Computed values

KO3RbSn [No. 15]
functional: r2SCAN meta-GGA
electron effective mass at 2° from the normal to the ab plane: 0.39 m₀
electron effective mass me* along the b direction: 0.46 m₀
conduction-band effective mass at 2° from the a axis: 0.49 m₀

Y2Rh3Ge [P63/mmc]
functional: r2SCAN meta-GGA
electric field gradient (EFG) Vzz at yttrium nuclei: 2.70 ×10²¹ V/m²
Y quadrupolar asymmetry parameter ηQ: 0.00
electric field gradient (EFG) Vzz at rhodium nuclei: -8.64 ×10²¹ V/m²
Rh quadrupolar asymmetry parameter ηQ: 0.74
electric field gradient (EFG) Vzz at germanium nuclei: -4.66 ×10²¹ V/m²
Ge quadrupolar asymmetry parameter ηQ: 0.00

La2O5Zn2 [No. 62], H_i
functional: HSE06 hybrid DFT
(1+/1−) defect level above the top of the valence band: 1.97 eV
(1+/1−) defect level below the bottom of the conduction band: 1.43 eV

TiS2 [P63mc], +2.4% biaxial strain in the (0001) plane
functional: DFT-LDA
frequency of the lowest Γ-point optical mode (negative values denote imaginary frequencies): 27.64 cm⁻¹